Calculated properties

CaRhPdGe<sub>2</sub> in I-4m2
functional: DFT-r2SCAN
magnitude of C<sub>Q</sub>(Ge): 17.8 MHz
highest-frequency Ge NQR line: 2.79 MHz

KNaPu<sub>2</sub>Br<sub>8</sub> in P2/m
functional: r2SCAN+U
magnitude of C<sub>Q</sub>(Na): 1.96 MHz
highest-frequency Na NQR line: 1.00 MHz

Zr2Pt2AlSb in I-42d
functional: DFT-r2SCAN
magnitude of C<sub>Q</sub>(Al): 0.331 MHz
highest-frequency Al NQR line: 0.099 MHz
principal EFG component V<sub>zz</sub> at the Sb site: 1.03 ×10²¹ V/m²
Sb-site field-gradient asymmetry parameter: 0.00
magnitude of C<sub>Q</sub>(Sb): 13.5 MHz
highest-frequency Sb NQR line: 4.06 MHz

SrCoRuAs<sub>2</sub> in I-4m2
functional: DFT-r2SCAN
magnitude of C<sub>Q</sub>(Co): 11.2 MHz
highest-frequency Co NQR line: 2.39 MHz
principal EFG component V<sub>zz</sub> at the Ru site: 1.52 ×10²¹ V/m²
Ru-site field-gradient asymmetry parameter: 0.00
magnitude of C<sub>Q</sub>(Ru): 17.0 MHz
highest-frequency Ru NQR line: 5.09 MHz

LaNiIn<sub>3</sub> in Pnma
functional: DFT-r2SCAN
magnitude of C<sub>Q</sub>(Ni): 5.38 MHz
highest-frequency Ni NQR line: 2.81 MHz

CaB<sub>3</sub>O<sub>5</sub>(OH) in Pna2<sub>1</sub>
functional: DFT-r2SCAN
magnitude of C<sub>Q</sub>(H): 0.262 MHz
highest-frequency H NQR line: 0.201 MHz

CsIn(SO<sub>4</sub>)<sub>2</sub> in P-3
functional: DFT-r2SCAN
magnitude of C<sub>Q</sub>(In): 26.3 MHz
highest-frequency In NQR line: 4.38 MHz
principal EFG component V<sub>zz</sub> at the S site: -2.97 ×10²¹ V/m²
S-site field-gradient asymmetry parameter: 0.00
magnitude of C<sub>Q</sub>(S): 4.99 MHz
highest-frequency S NQR line: 2.49 MHz

CoNbTe<sub>2</sub> in P2<sub>1</sub>/c
functional: r2SCAN+rVV10
magnitude of C<sub>Q</sub>(Nb): 69.3 MHz
highest-frequency Nb NQR line: 11.5 MHz

Ti<sub>3</sub>Ir<sub>2</sub>Ge<sub>3</sub> in P-62m
functional: DFT-r2SCAN
magnitude of C<sub>Q</sub>(Ge): 43.9 MHz
highest-frequency Ge NQR line: 6.98 MHz

Pt<sub>6</sub>ZnIn in P4/mmm
functional: DFT-r2SCAN
magnitude of C<sub>Q</sub>(In): 18.6 MHz
highest-frequency In NQR line: 3.10 MHz

KCu(CO<sub>3</sub>)<sub>2</sub> in R-3
functional: DFT-r2SCAN
magnitude of C<sub>Q</sub>(O): 7.24 MHz
highest-frequency O NQR line: 1.96 MHz

Zn<sub>2</sub>NBr in Pna2<sub>1</sub>
functional: DFT-r2SCAN
magnitude of C<sub>Q</sub>(Br): 64.2 MHz
highest-frequency Br NQR line: 36.6 MHz

RbLaMgCl6 in P-31c
functional: r2SCAN+rVV10
magnitude of C<sub>Q</sub>(La): 27.6 MHz
highest-frequency La NQR line: 5.92 MHz
principal EFG component V<sub>zz</sub> at the Mg site: -0.146 ×10²¹ V/m²
Mg-site field-gradient asymmetry parameter: 0.00
magnitude of C<sub>Q</sub>(Mg): 0.702 MHz
highest-frequency Mg NQR line: 0.211 MHz

TlRaVS<sub>4</sub> in P2<sub>1</sub>/m
functional: r2SCAN+rVV10
magnitude of C<sub>Q</sub>(V): 1.88 MHz
highest-frequency V NQR line: 0.401 MHz

Ba<sub>2</sub>CuAu<sub>4</sub>Ga<sub>3</sub> in P-4m2
functional: DFT-r2SCAN
magnitude of C<sub>Q</sub>(Cu): 14.2 MHz
highest-frequency Cu NQR line: 7.12 MHz

K<sub>2</sub>EuGeSe<sub>5</sub> in P2<sub>1</sub>/c
functional: r2SCAN+rVV10
magnitude of C<sub>Q</sub>(Ge): 14.6 MHz
highest-frequency Ge NQR line: 2.32 MHz